cubic LiAlSi in F$\bar{4}$3m, No. 216; PET-OMAD-S (machine-learned potential); unit-cell volume: 205.2 Å³; number of formula units Z: 4
orthorhombic TiAuAl in Immm, No. 71; BEEF-vdW; cell volume: 199.5 Å³; number of formula units Z: 4
orthorhombic MnSn$_{2}$Se$_{3}$ in Pnma, No. 62; r2SCAN+rVV10; unit cell volume: 644.6 Å³; number of formula units Z: 4
tetragonal La$_{5}$YAu$_{4}$Zn$_{2}$ in I4mm, No. 107; MACE-MPA-0 (machine-learned potential); unit-cell volume (24 atoms): 632.2 Å³
TaCrC in P3m1; HSE12; cell volume V (3 atoms): 34.61 Å³
monoclinic PdTa$_{2}$P$_{3}$F$_{3}$ in Cm, No. 8; LDA; volume of the unit cell: 272.0 Å³; number of formula units Z: 2
rutile HfO$_{2}$; WC; volume of the conventional unit cell (6 atoms): 75.25 Å³
Pd2GeSi in Pmn21; GGA-PBEsol; volume of the conventional unit cell: 121.5 Å³; number of formula units Z: 2; volume per atom: 15.18 Å³
triclinic MgHgIn$_{2}$F$_{10}$ in P$\bar{1}$, No. 2; r²SCAN; unit cell volume: 197.8 Å³; number of formula units Z: 1
spinel Lu$_{2}$CdSe$_{4}$; r2SCAN+rVV10; cell volume: 1520 Å³; number of formula units Z: 8
MnAlCl5 in C2/c; r2SCAN+U; cell volume V: 760.2 Å³; number of formula units Z: 4
monoclinic C$_{12}$H$_{11}$NO$_{3}$S$_{2}$ in P2$_{1}$, No. 4; r2SCAN+rVV10; volume of the conventional unit cell: 634.5 Å³; number of atoms in the cell: 58